Na3AuO2 (space group P42/mnm) by r2SCAN meta-GGA -> frequency of the highest polar LO mode 619 cm^-1
Ca(H2PO2)2 (space group C2/c) by r2SCAN and r2SCAN+rVV10 -> frequency of the highest polar LO mode 2424 cm^-1